PET-OMat-S (machine-learned potential) predicts that TiAlRu2 [C2/m] has a unit cell volume (Z = 2) of 112.5 Å³.

DFT (r2SCAN) predicts that Sn3RhCo3Ge3Te6 [R-3] has a unit cell volume (hexagonal axes, Z = 6) of 2196 Å³.

r2SCAN+rVV10 predicts that the cesium potassium bromide CsK4Br5 [I4/m] has a unit cell volume of 752.4 Å³, a number of formula units Z of 2 and a volume per atom of 37.62 Å³.

DFT (PBE) gives Al2Ga3As4Sb [Imm2] a unit cell volume of 497.0 Å³ and a number of formula units Z of 2.

PBEsol+D3(BJ) gives the gallium arsenide GaAs [P63/mmc] a cell volume of 72.60 Å³ and a number of formula units Z of 2.

DFT (PBE) gives Y4Co4CuP8 [Amm2] a unit cell volume of 539.9 Å³ and a number of formula units Z of 2.

WC predicts that the cesium lithium zinc selenide CsLiZnSe2 [I-4m2] has a unit cell volume (10 atoms) of 250.6 Å³.

hybrid DFT (HSE06) predicts that LiSiC [P63/mmc] has a unit cell volume of 147.1 Å³ and a number of atoms in the cell of 12.

DFT (r2SCAN) gives Mo5Ag3 intermetallic [C2/m] a unit cell volume of 259.4 Å³ and a number of formula units Z of 2.

DFT (r2SCAN) gives Ti3Cd2 intermetallic [R-3m] a conventional cell volume (hexagonal axes, 15 atoms) of 278.3 Å³.

MS-B86bl gives Mo2Cr3Fe intermetallic [R-3m] a unit cell volume (hexagonal axes, Z = 3) of 224.9 Å³.

DFT (r2SCAN) gives the lutetium indium oxide LuIn3O6 [P1] a cell volume of 532.8 Å³ and a number of formula units Z of 4.